Calculated properties

We ran r2SCAN+U on CuCoF5 [C2/c] (remark: has imaginary modes) and found that its minimum phonon frequency (negative if imaginary) is -42 1/cm, its highest phonon frequency ω_max is 689 1/cm and its highest longitudinal-optic mode frequency at the Brillouin zone centre is 689 1/cm. When rubidium hexaiodopalladate(IV) (Rb2PdI6) [Fm-3m] is calculated with r2SCAN+rVV10 (remark: has imaginary modes), the minimum phonon frequency (negative if imaginary) is -14 1/cm. We ran r2SCAN on GaNb4Se8 [F-43m] (remark: has imaginary modes) and found that its minimum phonon frequency (negative if imaginary) is -200 1/cm and its highest phonon frequency ω_max is 296 1/cm. When BiScS2 [P2/c] is calculated with r2SCAN+rVV10 (remark: has imaginary modes), the minimum phonon frequency (negative if imaginary) is -36 1/cm and the highest phonon frequency ω_max is 383 1/cm. When PbSe [Cmcm] is calculated with r2SCAN+rVV10 (remark: has imaginary modes), the minimum phonon frequency (negative if imaginary) is -11 1/cm, the highest phonon frequency ω_max is 172 1/cm and the highest longitudinal-optic mode frequency at the Brillouin zone centre is 170 1/cm. Experimentally, PbSe (phase not stated) has a zone-centre LO phonon of 16.5 meV (4.2 K, tunnel diode conductance). We ran r2SCAN+rVV10 on Sn3Sb2Se6 [P-3] (remark: has imaginary modes) and found that its minimum phonon frequency (negative if imaginary) is -12 1/cm. When AcUN3 [Pm-3m] is calculated with r2SCAN (remark: has imaginary modes), the minimum phonon frequency (negative if imaginary) is -209 1/cm, the highest phonon frequency ω_max is 861 1/cm and the highest longitudinal-optic mode frequency at the Brillouin zone centre is 755 1/cm. When SmIr2B2 [Fddd] is calculated with r2SCAN (remark: has imaginary modes), the minimum phonon frequency (negative if imaginary) is -31 1/cm and the highest phonon frequency ω_max is 826 1/cm. When Cu2AsSeS2 [Cmc21] is calculated with r2SCAN (remark: has imaginary modes), the minimum phonon frequency (negative if imaginary) is -24 1/cm and the highest phonon frequency ω_max is 323 1/cm.